Q: What does DFT (r2SCAN) give for YRh4Al3 [R-3m, No. 166]?
A: The colour CIELAB (L*) is 76, the colour CIELAB (a*) is -1, the colour CIELAB (b*) is 4 and the colour CIELAB (C*) is 4.

Task: estimate the DFT (r2SCAN) result for Cu5AlSi [Cmcm].
Answer: colour CIELAB (L*) 82, colour CIELAB (a*) 4, colour CIELAB (b*) 1 and colour CIELAB (C*) 4

Q: What does DFT (r2SCAN) give for Ba3Mg3Ag8 [Immm, No. 71]?
A: The colour CIELAB (L*) is 86, the colour CIELAB (a*) is 0.00, the colour CIELAB (b*) is 2 and the colour CIELAB (C*) is 2.

Task: estimate the DFT (r2SCAN) result for Hf2CSb [R-3m, No. 166].
Answer: colour CIELAB (L*) 77, colour CIELAB (a*) -4, colour CIELAB (b*) 9 and colour CIELAB (C*) 10

Task: estimate the DFT (r2SCAN) result for TiTa2Si6 [C222].
Answer: colour CIELAB (L*) 76, colour CIELAB (a*) -3, colour CIELAB (b*) -1 and colour CIELAB (C*) 4

Q: What does DFT (r2SCAN) give for LaPd4CuSn2 [R-3m]?
A: The colour CIELAB (L*) is 77, the colour CIELAB (a*) is 1, the colour CIELAB (b*) is 9 and the colour CIELAB (C*) is 9.

Q: What does DFT (r2SCAN) give for Sr2Ag4ZnGa3 [P-4m2, No. 115]?
A: The colour CIELAB (L*) is 89, the colour CIELAB (a*) is -1, the colour CIELAB (b*) is 4 and the colour CIELAB (C*) is 4.

Q: What does r²SCAN+rVV10 give for La6P3OS2 [C2/m, No. 12]?
A: The colour CIELAB (L*) is 54, the colour CIELAB (a*) is -9, the colour CIELAB (b*) is -9 and the colour CIELAB (C*) is 13.